Computed values

compound & symmetry & case & functional & remark & result & observed \\
\hline
K3Ca2HgF9 & P-3m1 & - & r²SCAN & - & distance to the convex hull 49 meV/atom; atomisation energy per atom 4.17 eV atom⁻¹; crystallographic density D_x 3.57 g cm⁻³; spin-orbit-corrected formation energy per atom -3.160 eV atom⁻¹ & - \\
tetragonal Ni14 Ti1 W1 & P4/mmm & - & r²SCAN & - & computed band gap in the presence of spin-orbit coupling 0.00 eV & - \\
monoclinic Hf1 Mg2 N4 Nb1 & P2/m & - & r²SCAN & - & (ρλ)_max (worst transport axis) 30.2 ×10⁻¹⁶ Ω m² & - \\
monoclinic B1 N2 Na3 & P21/c & - & r²SCAN & - & distance to the convex hull 0.0 meV/atom; atomisation energy per atom 3.81 eV atom⁻¹; crystallographic density D_x 2.19 g cm⁻³ & density = 2.1 g/cm³ (monoclinic) \\
La5AgS8 & I-4 & - & r²SCAN & - & incompressibility 69 GPa & - \\
trigonal Cl6 In1 K2 Li1 & P-3m1 & - & r²SCAN+D3(BJ)-ATM & - & hole effective mass (harmonic mean over directions) 1.533 m_e; maximum phonon frequency at Γ (simulation cell) 368.9 cm-1 & - \\
Ni0.75Cu0.25WO4 & P2/c & random-alloy phase & r²SCAN+U & - & mean absolute spin magnetic moment within Cu atomic spheres 0.70 μB; mean absolute spin magnetic moment within Ni atomic spheres 1.70 μB & - \\
rhombohedral Ge4Sb2Te7 & - & Sb-121 Moessbauer spectrometry & r²SCAN+rVV10 & - & isomeric shift of Sb referred to InSb -5.99 mm/s & - \\
Ti2TaNb5 & I4/mmm & - & r²SCAN & - & mean Bader charge on titanium atoms 0.87 e; mean Bader charge on tantalum atoms -0.42 e; mean Bader charge on niobium atoms -0.26 e & - \\
hexagonal VP(10-10) on a cubic CdSe(100) substrate & - & - & r²SCAN+rVV10 & - & shortest nearest-neighbour distance across the interface 2.55 Å; interfacial dipole energy -0.845 eV & - \\
monoclinic As1 P7 Sr5 & Cm & - & PET-OMat-S (machine-learned potential) & without LO-TO splitting & maximum zone-center phonon frequency (no LO-TO splitting) 417 cm-1 & - \\
orthorhombic Ba1 La2 Se4 & Cmcm & at 600 kelvin & r²SCAN+rVV10 & - & phonon thermal conductivity along the a axis 0.82 W m-1 K-1; lattice contribution to the b-axis thermal conductivity 0.70 W m-1 K-1; κ_L along c 0.59 W m-1 K-1 & - \\
rhombohedral B2 Ga1 O6 Sr1 & R-3 & - & HSE & - & computed energy gap 0.00 eV & - \\
SrSnTe2 & P21/c & - & r²SCAN+rVV10 & - & distance to the convex hull 24 meV/atom; atomisation energy per atom 3.74 eV atom⁻¹; crystallographic density D_x 5.39 g cm⁻³; spin-orbit-corrected formation energy per atom -1.127 eV atom⁻¹ & - \\
monoclinic Al2 O3 & C2/c & - & r²SCAN shifted to the HSE06 gap & - & long-wavelength index of refraction 1.68; high-frequency dielectric constant ε_∞ 2.82; refractive index at 589 nm 1.69; optical anisotropy Δn in the long-wavelength limit 0.011; birefringence Δn at 589 nm 0.011; V_d 83 & Al2 O3 (phase not stated): electronic permittivity = 3.05, size of the birefringence = 0.008; Al2 O3 (sapphire, R-3c): refractive index = 1.7 (approximate) \\
monoclinic Al1 Ca3 N3 & P21/c & substitutional La on the Ca site, crystallographic site 4e at (0.08, 0.14, 0.15), synthesis conditions most favoring the defect & r²SCAN with HSE06 band edges & further charges may be stable & defect formation energy of the +1 charge state for E_F at the valence band edge -1.55 eV; defect formation energy of the -1 charge state for E_F at the valence band edge 5.58 eV & - \\